We ran DFT-r2SCAN on La2RuAu3Al4 (P-4m2) and found that its unscreened plasma energy of free electrons is 3.51 eV, its least unscreened plasma energy over polarisations is 2.40 eV, its lowest plasmon is 13.22 eV, its plasmonic quality −ε1/ε2 at 633 nm is 0.02, its sunlight absorbed by an opaque piece is 41 % and its daylight through a 10 nm film is 26 %. We ran DFT-r2SCAN on Ba3Cu4Al2 (C2/m) and found that its field gradient Vzz (Al) is 2.20 ×10²¹ V/m², its field gradient's asymmetry (Al) is 0.49, its quadrupole coupling size (Al) is 7.79 MHz and its highest NQR line (Al) is 2.24 MHz. When RhP (Pnma) is calculated with DFT-r2SCAN, the mean Bader charge (Rh) is 0.02 e and the mean Bader charge (P) is -0.02 e. We ran DFT-r2SCAN on AcRhPuO6 (P312) and found that its magnetic moment is 0.22 μB per atom. When a vacant oxygen site in Y2SiO5 (P2_1/c) (site 4e at 0.29 0.07 0.34) is calculated with r2SCAN with HSE06 band edges, the zero phonon line (electron capture at charge +1) is 3.34 eV, the relaxation energy (electron capture at charge +1) is 1.35 eV, the mean phonon energy (electron capture at charge +1) is 63 meV, the lower bound on the Huang Rhys factor (electron capture at charge +1) is 21.4, the classical barrier to nonradiative capture (electron capture at charge +1) is 0.74 eV and the emission peak if radiative (electron capture at charge +1) is 2.00 eV. When K2Pb(OH)6 (R-3) is calculated with DFT-r2SCAN, the quadrupole coupling size (H) is 0.246 MHz and the highest NQR line (H) is 0.188 MHz. When Li4Ca5Pt4 (I4/m) is calculated with DFT-r2SCAN, the interband ε2 (0.5 eV) is 57, the interband ε2 (0.75 eV) is 42, the interband ε2 (1 eV) is 36, the interband ε2 (1.25 eV) is 22, the interband ε2 (1.5 eV) is 19 and the interband ε2 (2 eV) is 9.9. We ran DFT-HSE06 on Cs2KOCl (P4/mmm) and found that its calculated smallest direct gap is 1.633 eV. When AgRhP2O7 (P2_1/c) is calculated with r2SCAN+D4, the bulk modulus is 69 GPa. When BaPdCuAl (R3m) is calculated with DFT-r2SCAN, the elastic constant (C11) is 110 GPa, the elastic constant (C12) is 47.6 GPa, the elastic constant (C13) is 29.9 GPa, the elastic constant (C33) is 85.4 GPa, the elastic constant (C44) is 10.9 GPa and the elastic constant (C14) is -2.4 GPa. When Ba2Pd2Ag (C2/c) is calculated with DFT-r2SCAN, the quadrupole coupling size (Pd) is 202 MHz, the highest NQR line (Pd) is 55.9 MHz, the field gradient Vzz (Ag) is -11.3 ×10²¹ V/m² and the field gradient's asymmetry (Ag) is 0.02. When CaIn5 (Cmmm) is calculated with DFT-r2SCAN, the resistivity times mean free path along worst axis is 17.9 ×10⁻¹⁶ Ω m². We ran PBEsol+DMFT on inverse Heusler Mn2RuSn (F-43m) (-1.5% biaxial strain in the (111) plane, other dimensions held) and found that its largest lasting moment of a d shell in the paramagnet is 3.577 μB and its largest instantaneous moment of a d shell is 3.736 μB. When Y3Co8 (Im-3m) is calculated with DFT-r2SCAN, the nearest neighbours (Co–Co) is 2.43 Å and the nearest neighbours (Y–Co) is 2.80 Å. We ran DFT-r2SCAN on Ca3P3N7 (P2/c) and found that its distance to the next valence band is 0.00 eV. When Hf2TiPd3 (Cmmm) is calculated with DFT-r2SCAN, the calculated band gap is 0.00 eV. We ran DFT-r2SCAN on BaPtSn3 (I4mm) and found that its states at the Fermi level per eV per atom of its element (Ba 5d) is 0.21, its states at the Fermi level per eV per atom of its element (Pt 5d) is 0.21, its states at the Fermi level per eV per atom of its element (Sn 5s) is 0.055 and its states at the Fermi level per eV per atom of its element (Sn 5p) is 0.33. We ran DFT-r2SCAN on green phase BaLu2CuO5 and found that its shear modulus is 76.1 GPa, its Young's modulus is 193 GPa, its Poisson ratio is 0.27, its density is 8.87 g/cm³, its hydrostatic bulk modulus is 139 GPa and its universal anisotropy index is 0.45. We ran r2SCAN+SOC on RbMgAsBr5Cl (P1) and found that its energy of mixing from RbMgAsCl6 and RbMgAsBr6 in the P312 structure is -0.682 meV/atom. We ran DFT-r2SCAN on Na3As-type Li3P and found that its mean on site force constant (Li) is 51 N/m and its mean on site force constant (P) is 104 N/m. When B2 RuGa (Pm-3m) is calculated with DFT-r2SCAN, the elongation of the equilibrium shape is 1, the flatness of the equilibrium shape is 1, the mean surface energy of the equilibrium shape is 1.933 J/m², the formation energy of a 5 nm particle is -0.115 eV per atom and the sphericity of the equilibrium shape is 0.93. We ran PET-OMAD-S (machine-learned potential) on copper at the silver position (next to 12 Ag) in NiAg7 (Fm-3m) (1 in 28) and found that its substitution energy is 0.20 eV. We ran r2SCAN with HSE06 band edges on Tl vacancy in KTlO2 (R-3m) and found that its zero phonon line (electron capture at charge +2) is 1.20 eV, its relaxation energy (electron capture at charge +2) is 0.91 eV, its mean phonon energy (electron capture at charge +2) is 62 meV, its lower bound on the Huang Rhys factor (electron capture at charge +2) is 14.6 and its classical barrier to nonradiative capture (electron capture at charge +2) is 0.02 eV. When Y2Rh5GaB2 (P4/mbm) is calculated with DFT-r2SCAN, the plasma frequency is 2.90 eV, the rms Fermi velocity is 3.95 ×10⁵ m/s, the resistivity times mean free path is 25.1 ×10⁻¹⁶ Ω m², the lowest plasma frequency is 2.45 eV, the highest plasma frequency is 3.64 eV and the resistivity times mean free path along best axis is 15.7 ×10⁻¹⁶ Ω m². We ran DFT-r2SCAN on FeScGaAlN4 (I4/mmm) and found that its volume is 9.8 Å³ per atom. We ran r2SCAN with spin–orbit coupling on Ra2MgWO6 (Fm-3m) and found that its valence spin splitting is 0.00 meV, its valence spin splitting coefficient α is 0.00 eV Å, its conduction spin splitting is 0.00 meV and its conduction spin splitting coefficient α is 0.00 eV Å. When NbRh5Ge (P4/mmm) is calculated with DFT-r2SCAN, the unscreened plasma energy of free electrons is 4.79 eV, the least unscreened plasma energy over polarisations is 4.63 eV, the lowest plasmon is 22.08 eV, the sunlight absorbed by an opaque piece is 39 %, the daylight through a 10 nm film is 13 % and the width of hyperbolic range is 0.00 eV. When Sr5Ga2Sn (I4/mcm) is calculated with DFT-r2SCAN, the states at the Fermi level is 0.53 per eV per atom. We ran SevenNet-0 (machine-learned potential) on TiLiAu (I4mm) (remark: not the ground state) and found that its volume is 15.8 Å³ per atom. We ran DFT-r2SCAN on Ca2ScAu4Ga3 (P-4m2) and found that its reflectance (450 nm) is 60 %, its reflectance (550 nm) is 60 %, its reflectance (633 nm) is 62 % and its reflectance (650 nm) is 62 %. We ran MS-PBEl on LiS (P63/mmc) (+4.5% biaxial strain in the (0001) plane, other dimensions held) and found that its electron effective mass is 0.66 electron masses. When Pb2I3Br (P-3m1) is calculated with DFT-PBEsol (remark: doubtful: two programs disagree under PBEsol), the electron effective mass is 0.47 electron masses.